DFT (r2SCAN) run on MnZnB (Cmcm, No. 63) finished: volume = 11 Å³ per atom